Computed values

Y6IrSe5 (C2/m)
functional: r2SCAN+rVV10
ratio of the second-greatest to the greatest of the three principal plasma energies: 0.99
share of sunlight that a flat surface absorbs: 63 %
transmittance of daylight through a film 10 nm thick: 58 %
plasmonic quality −ε1/ε2 at 633 nm: 0.00
reflectance at 633 nm: 33 %
contrast of the reflectance between polarisations at 633 nm: 11 points

NiCuSb₂ (P3̄m1, No. 164)
functional: DFT-r2SCAN
ratio of the second-greatest to the greatest of the three principal plasma energies: 1
share of sunlight that a flat surface absorbs: 31 %
transmittance of daylight through a film 200 nm thick: 0.00 %
plasmonic quality −ε1/ε2 at 555 nm: 0.69
reflectance at 555 nm: 66 %
contrast of the reflectance between polarisations at 555 nm: 1 points

La₃ZnSi₃ (Imm2, No. 44)
functional: DFT-r2SCAN
ratio of the second-greatest to the greatest of the three principal plasma energies: 0.44
share of sunlight that a flat surface absorbs: 50 %
transmittance of daylight through a film 200 nm thick: 0.00 %
plasmonic quality −ε1/ε2 at 555 nm: 0.00
reflectance at 555 nm: 45 %
contrast of the reflectance between polarisations at 555 nm: 12 points

nisbite (nickel diantimonide)
functional: DFT-r2SCAN
ratio of the second-greatest to the greatest of the three principal plasma energies: 0.92
share of sunlight that a flat surface absorbs: 39 %
transmittance of daylight through a film 10 nm thick: 12 %
plasmonic quality −ε1/ε2 at 633 nm: 0.00
reflectance at 633 nm: 62 %
contrast of the reflectance between polarisations at 633 nm: 4 points

La4InO3 (P63/mmc)
functional: DFT-r2SCAN
ratio of the second-greatest to the greatest of the three principal plasma energies: 1
share of sunlight that a flat surface absorbs: 38 %
transmittance of daylight through a film 10 nm thick: 49 %
plasmonic quality −ε1/ε2 at 633 nm: 0.64
reflectance at 633 nm: 57 %
contrast of the reflectance between polarisations at 633 nm: 16 points